Task: estimate the PBEsol result for Cs3TeO4F (space group P-43m, cubic).
Answer: lowest optical phonon frequency at Γ (imaginary shown as negative) 30.45 cm-1

Task: estimate the PBEsol result for La4PdAg3 (space group P4/mmm, tetragonal).
Answer: lowest optical phonon frequency at Γ (imaginary shown as negative) 27.45 cm-1

Task: estimate the PET-OMat-S (machine-learned potential) result for Zr4NbC4 (space group I4/m, tetragonal).
Answer: lowest optical phonon frequency at Γ (imaginary shown as negative) 194.6 cm-1

Task: estimate the PBEsol result for SrLa2ZrO6 (space group R-3, rhombohedral).
Answer: lowest optical phonon frequency at Γ (imaginary shown as negative) 116.4 cm-1, ε_∞ (isotropic average) 4.506, directionally averaged long-wavelength refractive index 2.123 and linear birefringence (e-ray index minus o-ray index) -0.033

Q: What does HSE06 give for MoC (space group Cmcm, orthorhombic)?
A: The lowest optical phonon frequency at Γ (imaginary shown as negative) is 134.4 cm-1.

Q: What does r2SCAN give for CuAu-ordered CuInS2 (space group P-4m2, tetragonal) (+1% (001) biaxial strain, out-of-plane dimension fixed)?
A: The lowest optical phonon frequency at Γ (imaginary shown as negative) is 67.38 cm-1.

Q: What does PET-OMat-S (machine-learned potential) give for Ba2IrPdO6 (space group Fm-3m) (remark: not the ground state)?
A: The lowest optical phonon frequency at Γ (imaginary shown as negative) is -121.8 cm-1.

Task: estimate the PBEsol result for Y4RuCo (space group I422, tetragonal) (constrained to the Sc4RuCo lattice).
Answer: lowest optical phonon frequency at Γ (imaginary shown as negative) 79.36 cm-1

Task: estimate the PBEsol result for CuGaSn (space group F-43m, cubic).
Answer: lowest optical phonon frequency at Γ (imaginary shown as negative) 129.2 cm-1, electron-phonon coupling parameter 0.548 and conduction-electron mean free path at room temperature 10.43 nm

Task: estimate the PBEsol result for SnGeO4 (space group P-42_1m, tetragonal).
Answer: lowest optical phonon frequency at Γ (imaginary shown as negative) 117.7 cm-1, isotropic average of the lattice thermal conductivity tensor at room temperature 20.80 W/mK, lattice thermal conductivity perpendicular to the c axis at room temperature 17.77 W/mK, κ_L,c(300 K) 26.86 W/mK and isotropic average of the lattice thermal conductivity tensor at room temperature in the absence of isotopic disorder 21.61 W/mK

Q: What does r2SCAN give for K2TlVSe4 (space group I-42m, tetragonal) (uniaxial [001] strain of +1%)?
A: The lowest optical phonon frequency at Γ (imaginary shown as negative) is 42.09 cm-1.

Q: What does PBEsol give for Al2ZnGeO6 (space group R3, rhombohedral)?
A: The lowest optical phonon frequency at Γ (imaginary shown as negative) is 131.0 cm-1.

Q: What does MACE-MPA-0 (machine-learned potential) give for CrC2 (space group P6/mmm, hexagonal) (constrained to the CrB2 lattice)?
A: The lowest optical phonon frequency at Γ (imaginary shown as negative) is -266.6 cm-1.

Task: estimate the PBEsol result for Ag3HF2 (space group P-3m1, trigonal).
Answer: lowest optical phonon frequency at Γ (imaginary shown as negative) 37.91 cm-1

Q: What does r2SCAN give for ZnAlSbTe (space group R3m) (-1% uniaxial strain along [1-100])?
A: The lowest optical phonon frequency at Γ (imaginary shown as negative) is 47.93 cm-1, the ε_∞ (isotropic average) is 9.047 and the directionally averaged long-wavelength refractive index is 3.008.

Q: What does PBEsol give for BaCaAg2Te2F2 (space group P4mm, tetragonal) (under 3 GPa)?
A: The lowest optical phonon frequency at Γ (imaginary shown as negative) is 57.75 cm-1, the ε_∞ (isotropic average) is 6.979 and the directionally averaged long-wavelength refractive index is 2.642.